{"formula": "Zr₆CoSe₂", "sg": "P31m, No. 157", "case": "Co_Zr⁰ (14-fold site), 27 atoms/cell", "xc": "r²SCAN", "remark": "doubtful", "maximum atomic displacement in the host lattice [Å]": 0.117}
{"formula": "Ag₈P", "sg": "I4/mmm, No. 139", "case": "Hᵢ⁰, 27 atoms/cell", "xc": "r²SCAN", "maximum atomic displacement in the host lattice [Å]": 0.061}
{"formula": "TiAl₇", "sg": "C2/m, No. 12", "case": "Tiᵢ⁰, 32 atoms/cell", "xc": "PBEsol", "remark": "doubtful: the result may have an error that comes from the set-up or the analysis", "maximum atomic displacement in the host lattice [Å]": 3.958}
{"formula": "CuCoCr4S8", "sg": "F-43m", "case": "neutral Cu interstitial, 28-atom cell", "xc": "r²SCAN", "maximum atomic displacement in the host lattice [Å]": 0.197}
{"formula": "MgFeCo₃O₈", "sg": "R3̄m, No. 166", "case": "Xeᵢ⁰, 26 atoms/cell", "xc": "PBEsol", "maximum atomic displacement in the host lattice [Å]": 1.662}
{"formula": "K2SnTeO6", "sg": "R3", "case": "neutral Te interstitial, 30-atom cell", "xc": "HSE06", "maximum atomic displacement in the host lattice [Å]": 0.822}